DFT results

r²SCAN+U predicts that Sr2VO4 (space group P2_1/c) has a heat of formation of -2.98 eV atom⁻¹.
r²SCAN+rVV10 predicts that Fm-3m LaSe(100) on C2/c Bi2Se3O10(110) has a shortest distance across the interface of 2.25 Å and a potential step due to the interface dipole of -1.58 eV.